Simulation summary

At the r²SCAN with HSE06 band edges level, K on the Si site (K_Si) in 4H-SiC (space group No. 186) (at (0, 0, 0), Wyckoff 2a) shows a number of unpaired spins in charge state 0 of 3, a number of unpaired spins in charge state -1 of 2, a number of unpaired spins in charge state -2 of 1 and a number of unpaired spins in charge state -3 of 0.00.